According to HSE06, Y4LiZn (space group P4/mmm) has a conventional cell volume (6 atoms) of 165.9 Å³.
At the GGA-PBE level, Co3Cu (space group Pm-3m) shows a conventional cell volume of 44.74 Å³ and a number of formula units Z of 1.
According to PET-MAD-S 1.6+D3(BJ) (machine-learned potential), GaAlO3 (space group R-3) has a conventional cell volume (hexagonal axes) of 270.2 Å³ and a number of atoms in the cell of 30.
According to GGA-PBEsol, CsYSeTe (space group R3m) has a conventional cell volume (hexagonal axes, Z = 3) of 412.3 Å³.
At the r²SCAN level, L21 Fe2CrAl shows a conventional cell volume of 192.8 Å³ and a number of atoms in the cell of 16.
According to PET-OMat-S+D3(BJ) (machine-learned potential), BeZnSn2As4 (space group I-4) has a conventional cell volume of 375.6 Å³, a number of atoms in the cell of 16 and a volume per atom of 23.48 Å³.
At the PET-OMAD-S (machine-learned potential) level, MoW (space group P3m1) shows a conventional cell volume of 95.75 Å³ and a number of formula units Z of 3.
According to r²SCAN+rVV10, ordered In0.5Ga0.5P (space group Pmc2_1) has a conventional cell volume of 181.3 Å³ and a number of atoms in the cell of 8.
According to revPBE, WMo3O8 (space group Cmmm) has a conventional cell volume of 273.4 Å³ and a number of formula units Z of 2.
According to N12, Ca6MgCd3InGa (space group I4mm) has a conventional cell volume of 649.9 Å³, a number of formula units Z of 2 and a volume per atom of 27.08 Å³.
According to r²SCAN+U, Sr2BiFeO6 (space group P2_1/c) has a conventional cell volume (20 atoms) of 265.2 Å³.
According to r²SCAN, Y2W4Al3C3 i-MAX phase has a conventional cell volume (48 atoms) of 718.1 Å³ and a volume per atom of 14.96 Å³.
According to r²SCAN+U, CsCoFeO4 (space group P222_1) has a conventional cell volume (14 atoms) of 280.1 Å³.
According to HSE06+D3(BJ), NbSnS2Se2 (space group P-3m1) has a conventional cell volume of 125.1 Å³, a number of formula units Z of 1 and a volume per atom of 20.85 Å³.
At the GGA-PBEsol level, Ag2InGaSeTe3 (space group P1) shows a conventional cell volume of 239.2 Å³, a number of formula units Z of 1 and a volume per atom of 29.90 Å³.
At the GGA-PBEsol level, double perovskite Ba2ZnMoO6 shows a conventional cell volume (Z = 4) of 524.6 Å³ and a volume per atom of 13.11 Å³.